CuAg₅Br₈ (I4̄, #82) was studied in r2SCAN+rVV10, where its V/N equals 26 A^3/atom.
YZr2Rh (P4mm) was studied in DFT (r2SCAN), where its mean atoms-in-molecules (AIM) charge on Y equals 1.29 e, its mean atoms-in-molecules (AIM) charge on Zr equals 0.29 e and its mean atoms-in-molecules (AIM) charge on Rh equals -1.87 e.
BiErSe₃ (P2₁/m, #11) was studied in r2SCAN+rVV10 (remark: 4f levels left out), where its energy above the convex hull equals 35 meV per atom, its theoretical density equals 6.94 g/cc and its spin-orbit-corrected formation energy per atom equals -1.228 eV/atom.
Within hybrid DFT (HSE06), HfCuTlS₃ (Pnma, #62) is found to have a calculated smallest direct gap of 1.75 eV.
Within optPBE-vdW, ScLiCs₂Cl₆ (Fm3̄m, #225) (remark: doubtful) is found to have an electron effective mass m* of 3.02 m_0.
Within DFT (r2SCAN), HfSc₂Li₃S₆ (C2/m, #12) is found to have a mean Li Bader volume of 3.6 Å^3, a mean Sc Bader volume of 10.2 Å^3, a mean Hf Bader volume of 12.4 Å^3 and a mean S Bader volume of 28.1 Å^3.
CF on arsenene was studied in HSE06 with r2SCAN's spin-orbit shift, where its calculated bandgap of arsenene equals 2.12 eV and its calculated bandgap of CF equals 4.91 eV.
Within r2SCAN+rVV10, C₁₂H₁₀Br₂CdN₄S₂ (C2/c, #15) is found to have an n-type DOS effective mass of 16 m_0, a N_C (300 K) of 1.6e+21 cm^-3, an energy offset of the second conduction band from the first of 0.00 eV, a hole effective mass of 3.2 m_0, a density of states effective mass of holes of 4.1 m_0 and a valence-band effective DOS at 300 K of 2.1e+20 cm^-3.